Simulation summary

formula & symmetry & theory & result \\
\hline
Ni & - & r2SCAN & cell volume V (4 atoms) 42.12 Å³ \\
AlInF$_{4}$ & C2/c & PET-MAD-S 1.6 (machine-learned potential) & unit cell volume 318.8 Å³; number of formula units Z 4 \\
NaMo3Tc3Te3Se5 & R3 & r2SCAN+rVV10 & volume of the conventional unit cell (hexagonal axes) 999.0 Å³; number of formula units Z 3 \\
Mg$_{2}$Al$_{2}$S$_{5}$ & P$\bar{3}$m1 & optB86b-vdW & cell volume V (Z = 1) 179.6 Å³ \\